Calculations on sodium peroxydisulfate (space group No. 2) with r2SCAN yield a mean on site force constant (Na) of 43 N/m, a mean on site force constant (S) of 1271 N/m and a mean on site force constant (O) of 376 N/m. With r2SCAN, we obtain for CoGa2Se4 (space group No. 82) a mean on site force constant (Co) of 129 N/m, a mean on site force constant (Ga) of 152 N/m and a mean on site force constant (Se) of 133 N/m. With r2SCAN, we obtain for AuHf (space group No. 129) a mean on site force constant (Hf) of 175 N/m and a mean on site force constant (Au) of 112 N/m. Calculations on Cs2H4Mg (space group No. 62) with r2SCAN yield a mean on site force constant (Cs) of 23 N/m, a mean on site force constant (Mg) of 135 N/m and a mean on site force constant (H) of 41 N/m. With r²SCAN+U, we obtain for FeGeF6 (space group P-1) a mean on site force constant (Fe) of 179 N/m, a mean on site force constant (Ge) of 588 N/m and a mean on site force constant (F) of 157 N/m. With r²SCAN+rVV10, we obtain for Tl2AgI3 (space group R-3) a mean on site force constant (Tl) of 21 N/m, a mean on site force constant (Ag) of 31 N/m and a mean on site force constant (I) of 40 N/m. Calculations on chalcopyrite beryllium silicon nitride with r2SCAN yield a mean on site force constant (Be) of 218 N/m, a mean on site force constant (Si) of 595 N/m and a mean on site force constant (N) of 424 N/m. With r2SCAN, we obtain for AgAuO4Sr2 (space group No. 12) a mean on site force constant (Ag) of 131 N/m, a mean on site force constant (Sr) of 106 N/m, a mean on site force constant (Au) of 399 N/m and a mean on site force constant (O) of 150 N/m. With r2SCAN, we obtain for H12K2N6Zr (space group No. 167) a mean on site force constant (K) of 31 N/m, a mean on site force constant (Zr) of 346 N/m, a mean on site force constant (N) of 554 N/m and a mean on site force constant (H) of 257 N/m. With r2SCAN, we obtain for KMg(NH)(NH2) (space group Pnma) a mean on site force constant (K) of 37 N/m, a mean on site force constant (Mg) of 194 N/m, a mean on site force constant (N) of 441 N/m and a mean on site force constant (H) of 246 N/m. Calculations on CHKN4O (space group P21/c) with r²SCAN+rVV10 yield a mean on site force constant (K) of 43 N/m, a mean on site force constant (C) of 868 N/m, a mean on site force constant (O) of 399 N/m, a mean on site force constant (N) of 641 N/m and a mean on site force constant (H) of 206 N/m. With r2SCAN, we obtain for alpha-dicobalt silicide a mean on site force constant (Co) of 198 N/m and a mean on site force constant (Si) of 188 N/m. Calculations on Ag3CuI4 (space group I-42m) with r²SCAN+rVV10 yield a mean on site force constant (Ag) of 41 N/m, a mean on site force constant (Cu) of 48 N/m and a mean on site force constant (I) of 75 N/m. Calculations on Ca4F5N (space group No. 71) with r2SCAN yield a mean on site force constant (Ca) of 143 N/m, a mean on site force constant (N) of 151 N/m and a mean on site force constant (F) of 79 N/m. Calculations on Ca2CrO6Sb (space group No. 11) with r²SCAN+U yield a mean on site force constant (Ca) of 134 N/m, a mean on site force constant (Cr) of 309 N/m, a mean on site force constant (Sb) of 616 N/m and a mean on site force constant (O) of 208 N/m. With r2SCAN, we obtain for B2CaIrO6 (space group No. 148) a mean on site force constant (Ca) of 125 N/m, a mean on site force constant (Ir) of 671 N/m, a mean on site force constant (B) of 572 N/m and a mean on site force constant (O) of 333 N/m. With r2SCAN, we obtain for D022 Ni3V (space group No. 139) a mean on site force constant (V) of 157 N/m and a mean on site force constant (Ni) of 160 N/m. With r²SCAN+U, we obtain for ε-titanium monoxide a mean on site force constant (Ti) of 274 N/m and a mean on site force constant (O) of 223 N/m. With r²SCAN+U, we obtain for langasite Ba3Fe3NbO14Si2 a mean on site force constant (Ba) of 100 N/m, a mean on site force constant (Fe) of 325 N/m, a mean on site force constant (Nb) of 404 N/m, a mean on site force constant (Si) of 711 N/m and a mean on site force constant (O) of 240 N/m. With r²SCAN+U, we obtain for nickel selenite (space group No. 62) a mean on site force constant (Ni) of 156 N/m, a mean on site force constant (Se) of 515 N/m and a mean on site force constant (O) of 223 N/m. With r2SCAN, we obtain for sodium tricyanomethanide (space group No. 2) a mean on site force constant (Na) of 45 N/m, a mean on site force constant (C) of 834 N/m and a mean on site force constant (N) of 629 N/m. With r²SCAN+rVV10, we obtain for Br3H3NSc (space group No. 2) a mean on site force constant (Sc) of 160 N/m, a mean on site force constant (N) of 799 N/m, a mean on site force constant (H) of 263 N/m and a mean on site force constant (Br) of 65 N/m. Calculations on EuIrP (space group No. 198) with r2SCAN yield a mean on site force constant (Eu) of 80 N/m, a mean on site force constant (Ir) of 227 N/m and a mean on site force constant (P) of 225 N/m. With r2SCAN, we obtain for Sc2W3O12 (space group Pbcn) a mean on site force constant (Sc) of 237 N/m, a mean on site force constant (W) of 1094 N/m and a mean on site force constant (O) of 286 N/m.